Q: What does r²SCAN give for CoHBO3 (P-1)?
A: The volumetric mass density is 3.63 g cm⁻³ and the cohesive energy is 5.31 eV per atom.

Q: What does r²SCAN give for K$_{2}$SrIr (P$\bar{3}$m1, trigonal)?
A: The atomic volume is 50.6 Å3/atom.

Task: estimate the r²SCAN result for NaCuSe (P4/nmm, tetragonal).
Answer: total magnetic moment per atom 0.00 μB per atom

Q: What does r²SCAN give for GdPtGe (P$\bar{6}$m2, hexagonal)?
A: The E$_{form}$ is -1.14 eV per atom.

Q: What does r²SCAN+rVV10 give for Ca$_{3}$BN$_{3}$ (P4/mmm, tetragonal)?
A: The volumetric mass density is 2.85 g cm⁻³ and the cohesive energy is 5.22 eV per atom.

Q: What does r²SCAN give for Co$_{7}$Ni (Im$\bar{3}$m, cubic)?
A: The volumetric mass density is 8.94 g cm⁻³, the decomposition energy ΔE$_{d}$ (compound minus competing phases) is 19 meV/atom, the cohesive energy is 4.71 eV per atom and the total DOS at the Fermi energy is 0.83 per eV per atom.

Task: estimate the LDA result for GaAlN$_{2}$ (P4/mmm, tetragonal) (-1% [001] uniaxial strain).
Answer: frequency of the lowest Γ-point optical mode (negative values denote imaginary frequencies) 237.4 1/cm

Task: estimate the PBEsol result for B$_{12}$GeC$_{2}$ (Cm, monoclinic).
Answer: volumetric mass density 3.127 g cm⁻³, mean distance to the closest neighbouring atom 1.655 Å, lattice parameter along the a axis 8.900 Å, unit cell dimension b 5.701 Å, lattice parameter c 5.568 Å and ∠(a, c) of the conventional cell 121.7 °

Task: estimate the r²SCAN result for cubic AlN, doped with 10^15 cm⁻³ Mg, grown at 1100 °C with anion share 0.8 and 10^−1 bar of hydrogen, annealed at 1100 °C (remark: hydrogen from H2 or its compound with the anion, whichever gives it the lower chemical potential).
Answer: Fermi level E$_{F}$ at T = 300 K 0.342 eV and supersaturation expressed as a chemical potential difference -1.46 eV

Task: estimate the PBEsol result for ZrSc$_{3}$N$_{4}$ (Pm$\bar{3}$m, cubic) (remark: doubtful).
Answer: D(E) averaged from about 0.4 eV below to about 0.4 eV above E$_{F}$ 0.144 states/eV per atom

Task: estimate the PBEsol with the coupling to phonons result for LuIn$_{3}$ (Pm$\bar{3}$m, cubic).
Answer: γ 6.73 mJ/(mol K²)

Q: What does r²SCAN give for ThSbSe (P4/nmm, tetragonal)?
A: The ρ$_{el}$-ph (T = 300 K, lowest-resistivity direction) is 14.39 μΩ cm.